First-principles data

Q: What does r2SCAN meta-GGA give for tetragonal HfV4Ru5 [P4/mmm, tetragonal] (remark: metallic, and in good metals electrons carry most of the heat)?
A: The K/G is 2.75, the v_l is 5.82 km s⁻¹, the transverse speed of sound is 2.88 km s⁻¹, the mean sound velocity v_m is 3.23 km s⁻¹, the T_D is 398 K and the minimum phonon thermal conductivity is 1.1 W/m-K.

Q: What does r2SCAN meta-GGA give for the (001) surface of CuAl [Pmma] (ending in Al over Cu)?
A: The γ_surf is 1.05 J m-2.

Q: What does r2SCAN with spin–orbit coupling give for orthorhombic CaTi4N6 [Cmcm, orthorhombic]?
A: The valence-band spin splitting Δ_v is 0.00 meV, the spin-splitting coefficient α_VB is 0.00 eV Å, the conduction band spin-splitting energy is 0.00 meV and the coefficient α of the linear-in-k spin splitting in the conduction band is 0.00 eV Å.

Task: estimate the r2SCAN with spin–orbit coupling result for Sc2GeTe4 [C2/m] (remark: The undoped crystal's own electrons and holes change the coefficient by 10 μV/K or more up to 10¹⁹ per cm³ at 600 K and up to 10²⁰ at 900 K, and the second set's often at heavier doping and lower temperature too. Those values, of which some even have their sign reversed, hang on the gap, and on giving electrons and holes the same relaxation time. r2SCAN usually makes a gap too narrow. HSE06 gives these bands a gap of 0.66 eV).
Answer: undoped thermopower S at room temperature with relaxation time inversely proportional to the DOS -131 uV/K, undoped thermopower S at 600 K with relaxation time inversely proportional to the DOS -31 uV/K and undoped thermopower S at 900 K with relaxation time inversely proportional to the DOS -19 uV/K

Q: What does PET-MAD-S 1.6 (machine-learned potential) give for TaCu3 [Fm-3m]?
A: The lowest optical phonon frequency at Γ (imaginary shown as negative) is 154.4 1/cm.

Q: What does AM05 give for orthorhombic Rh2NiCuAl4 [Amm2, orthorhombic] (at the lattice parameters of Co2NiCuAl4)?
A: The DOS near E_F (about ±0.2 eV) is 0.358 states/eV per atom.

Q: What does r2SCAN+rVV10 give for monoclinic C13H14Co [Pc, monoclinic]?
A: The C46 is 2.9 GPa.

Task: estimate the DFT (PBEsol) result for a tetragonal Ti2TaIr(110) slab [P4/mmm, tetragonal] (4.4-Å-thick slab).
Answer: DOS near E_F (about ±0.2 eV) 1.117 states/eV per atom

Task: estimate the r2SCAN+U result for monoclinic MgZn2V3O8 [C2/m, monoclinic].
Answer: largest sphere-integrated spin magnetic moment 1.42 μB

Task: estimate the r2SCAN+rVV10 result for the (10-10) surface of Mg2CdSe3 [P63mc].
Answer: surface ionization energy 6.14 eV

Task: estimate the r2SCAN meta-GGA result for Pt on ZnTe(001).
Answer: γ_int 0.288 J m-2

Task: estimate the HSE06 hybrid DFT result for tetragonal Sr2LaMn2O7 [I4mm, tetragonal].
Answer: computed E_g (one spin channel) 3.85 eV

Task: estimate the r2SCAN+U+rVV10 result for MnBr2·2H2O [C2/m].
Answer: valence-band separation E_v1 − E_v2 within the VBM spin channel 0.07 eV

Q: What does r2SCAN meta-GGA give for monoclinic Sc5ZrN4 [C2/m, monoclinic]?
A: The magnetization M is 0.00 μB per atom.

Q: What does r2SCAN+rVV10 give for Bi3CrSe6 [P21/m]?
A: The formation energy is -0.49 eV/atom.

Q: What does r2SCAN+rVV10 give for orthorhombic TiIr [Cmcm, orthorhombic]?
A: The DOS near E_F (about ±0.2 eV) is 0.768 states/eV per atom and the relative energy vs. the Cmmm polymorph is 7.22 meV per atom.

Q: What does r2SCAN+rVV10 shifted to the HSE06 gap give for tetragonal Tl2SeBr2Cl4 [I4/m, tetragonal]?
A: The ordinary refractive index at 589 nm is 2.53 and the refractive index along the c axis at 589 nm is 2.81.

Task: estimate the r2SCAN meta-GGA result for tetragonal Y5Pd2Bi [I4/mcm, tetragonal].
Answer: formation energy -0.76 eV/atom

Q: What does DFT-LDA give for tetragonal Nb3Au5 [P4/mmm, tetragonal]?
A: The DOS near E_F (about ±0.2 eV) is 0.848 states/eV per atom.

Q: What does r2SCAN+rVV10 give for an Ag(111)/Mg-ended KMgF3(001) stack?
A: The interlayer distance at the interface is 2.92 Å.

Q: What does HSE06 with spin–orbit coupling give for hole carriers in cubic ordered GaAs0.75P0.25 [P-43m, cubic]?
A: The peak τ-scaled power factor σS²/τ at room temperature is 8.6 ×10¹⁰ W/(m K² s), the peak τ-scaled power factor σS²/τ at 600 K is 31 ×10¹⁰ W/(m K² s) and the peak τ-scaled power factor σS²/τ at 900 K is 62 ×10¹⁰ W/(m K² s).

Q: What does r2SCAN+rVV10 give for hexagonal TiSeS [P63mc, hexagonal] (spin-restricted)?
A: The volume is 20.5 Å³/atom.

Task: estimate the r2SCAN meta-GGA result for hexagonal CaNi2Al9 [P6/mmm, hexagonal].
Answer: interband contribution to ε_2 at 3 eV 19 and interband contribution to ε_2 at 5 eV 5.5

Task: estimate the r2SCAN0 result for galaxite (manganese aluminate) (remark: in its own antiferromagnetic order).
Answer: magnetization M 0.00 μB per atom